Formula; Space group; Case; Theory; Remark; Result
Ba4BiS2; Cmcm; -; r²SCAN+rVV10; -; "energy above hull 53 meV/atom; cohesive energy 4.30 eV/atom; states at Fermi level 0.09 per eV per atom; unenhanced Sommerfeld coefficient 1.47 mJ/(mol K²); density 5.02 g/cm³; formation energy with spin-orbit coupling -1.782 eV/atom"
ZrTiCu; I4mm; -; PBEsol+DMFT; -; electronic heat capacity coefficient γ 4.218 mJ/(mol K²)
Sc2PdSb3; P-4m2; -1.5% biaxial strain in the (001) plane; PBEsol+DMFT; -; electronic heat capacity coefficient γ 7.560 mJ/(mol K²)
K2HfOsO6; Fm-3m; -; DFT (r2SCAN); -; "energy above hull 0.0 meV/atom; cohesive energy 5.57 eV/atom; states at Fermi level 0.33 per eV per atom; unenhanced Sommerfeld coefficient 7.8 mJ/(mol K²); density 7.09 g/cm³; formation energy with spin-orbit coupling -2.249 eV/atom"
YFe2Ge2; I4/mmm; (100) facet, 5.9-Å-thick slab; PBEsol+DMFT; -; electronic heat capacity coefficient γ 52.65 mJ/(mol K²)
PtPdNi2; R-3m; -; PBEsol+DMFT; -; electronic heat capacity coefficient γ 47.52 mJ/(mol K²)
Cu2NbAs2; P-3m1; -; PBEsol+DMFT; -; electronic heat capacity coefficient γ 10.365 mJ/(mol K²)
IrRhZnSi; F-43m; -; PBEsol+DMFT; -; electronic heat capacity coefficient γ 4.428 mJ/(mol K²)
Zr5RuFe4; P4/mmm; (110) surface, 4.5 Å film; PBEsol+DMFT; -; electronic heat capacity coefficient γ 64.69 mJ/(mol K²)
Sc4Cu3Ru; Im-3m; -; DFT (PBEsol); -; "mean linear thermal expansion coefficient at 300 K 12.22 10⁻⁶/K; mean Grüneisen parameter at 300 K 1.682; heat capacity at constant pressure at 300 K 196.64 J/(mol K); entropy at 298.15 K 279.76 J/(mol K)"
Cu5Ag3; P4/mmm; -; DFT (r2SCAN); -; "energy above hull 54 meV/atom; cohesive energy 3.46 eV/atom; states at Fermi level 0.29 per eV per atom; unenhanced Sommerfeld coefficient 5.44 mJ/(mol K²); density 9.75 g/cm³"
IrCuZn; C2/m; -; DFT (r2SCAN); -; "energy above hull 98 meV/atom; cohesive energy 4.23 eV/atom; states at Fermi level 0.38 per eV per atom; unenhanced Sommerfeld coefficient 2.67 mJ/(mol K²); density 13.55 g/cm³; formation energy with spin-orbit coupling -0.063 eV/atom"
roquesite (CuInS2); -; -; PET-OMAD-S (machine-learned potential); -; "mean linear thermal expansion coefficient at 300 K 5.316 10⁻⁶/K; mean Grüneisen parameter at 300 K 0.630; heat capacity at constant pressure at 300 K 92.00 J/(mol K); entropy at 298.15 K 136.56 J/(mol K)"
Hf4VC5; -; (001) film, about 11 Å thick ({100} on the underlying cubic axes), with Si for the outermost C; PBEsol+DMFT; -; electronic heat capacity coefficient γ 11.67 mJ/(mol K²)
Nb8Pd; -; slab cut parallel to the (001) plane, roughly 14 Å in thickness, a {110} face of the cubic parent, outermost niobium substituted with tantalum; PBEsol+DMFT; -; electronic heat capacity coefficient γ 23.031 mJ/(mol K²)
Y3Zn11; Immm; -; DFT (r2SCAN); -; "energy above hull 0.0 meV/atom; cohesive energy 2.42 eV/atom; states at Fermi level 0.41 per eV per atom; unenhanced Sommerfeld coefficient 13.6 mJ/(mol K²); density 6.71 g/cm³"
Ba2RhAu3Sn4; P-4m2; -; DFT (r2SCAN); -; "energy above hull 39 meV/atom; cohesive energy 3.90 eV/atom; states at Fermi level 0.56 per eV per atom; unenhanced Sommerfeld coefficient 13.2 mJ/(mol K²); density 9.35 g/cm³; formation energy with spin-orbit coupling -0.630 eV/atom"
Fe-Ni-Zr metallic glass (21 at.% Ni and 10 at.% Zr, balance Fe); -; -; DFT (r2SCAN); a learned potential made the glass; "vibrational entropy at 300 K 3.72 k_B per atom; zero-point energy 34.8 meV/atom"
NiPt2Rh; P4/mmm; -; PBEsol+DMFT; -; electronic heat capacity coefficient γ 32.068 mJ/(mol K²)
Pt5CdAs; P4/mmm; -; DFT (r2SCAN); -; "energy above hull 0.0 meV/atom; cohesive energy 4.92 eV/atom; states at Fermi level 0.41 per eV per atom; unenhanced Sommerfeld coefficient 6.72 mJ/(mol K²); density 16.86 g/cm³; formation energy with spin-orbit coupling -0.257 eV/atom"
Na2CrIr2S6; C2/m; -; DFT (r2SCAN); -; "energy above hull 71 meV/atom; cohesive energy 4.27 eV/atom; states at Fermi level 0.46 per eV per atom; unenhanced Sommerfeld coefficient 11.9 mJ/(mol K²); density 5.27 g/cm³; formation energy with spin-orbit coupling -0.859 eV/atom"
Fe2Rh9Pd; P4/mmm; -; DFT (r2SCAN); -; "energy above hull 47 meV/atom; cohesive energy 5.24 eV/atom; states at Fermi level 1.15 per eV per atom; unenhanced Sommerfeld coefficient 32.6 mJ/(mol K²); density 11.59 g/cm³"
Ba2Pd3AuSn4; P-4m2; -; DFT (r2SCAN); -; "energy above hull 7 meV/atom; cohesive energy 4.00 eV/atom; states at Fermi level 0.50 per eV per atom; unenhanced Sommerfeld coefficient 11.7 mJ/(mol K²); density 8.45 g/cm³; formation energy with spin-orbit coupling -0.719 eV/atom"
CoNi; Pnma; -; PBEsol+DMFT; -; electronic heat capacity coefficient γ 51.60 mJ/(mol K²)